DFT results

Compound, System, Theory, Workfunction [eV]
Ba3Au2Ge4, "slab cut parallel to the (001) plane, about 9 Å thick (on the ordered crystal's own axes), with Sr for the outermost Ba", r²SCAN, 3.64